crystal	space group	theory	r2SCAN square-wire resistivity ρ (w = 8 nm, T = 300 K) [μΩ·cm]
ScMg2AlB8	P6/mmm	r2SCAN	19.1